Computed values

W$_{2}$MoNaSe$_{3}$ (space group #11)
functional: SevenNet-0 (machine-learned potential)
cell volume: 301.5 Å³
number of formula units Z: 2
volume per atom: 21.53 Å³

ZrMoTi2Si4 (space group Pm)
functional: AM05
cell volume (Z = 1): 119.8 Å³

Zn$_{2}$Cd$_{4}$SeS$_{3}$Te$_{2}$ (space group #8)
functional: Stillinger-Weber (force field)
cell volume V: 627.9 Å³
number of formula units Z: 2
volume per atom: 26.16 Å³

ordered Hg$_{0.5}$Zn$_{0.5}$S$_{0.5}$Se$_{0.5}$ (space group #156)
functional: DFT (PBEsol)
conventional cell volume (4 atoms): 95.14 Å³

NiSb (space group F-43m)
functional: MACE-MPA-0 (machine-learned potential)
conventional cell volume: 188.5 Å³
number of atoms in the cell: 8
volume per atom: 23.57 Å³

Ag8CuBi3 (space group P3m1)
functional: hybrid DFT (HSE06)
cell volume (Z = 1): 254.4 Å³
volume per atom: 21.20 Å³

AuNaH$_{2}$ (space group #166)
functional: DFT (r2SCAN)
cell volume V (hexagonal axes, Z = 3): 173.4 Å³

Ta3Be2B4 (space group C2/m)
functional: DFT (r2SCAN)
unit cell volume: 172.3 Å³
number of formula units Z: 2
volume per atom: 9.570 Å³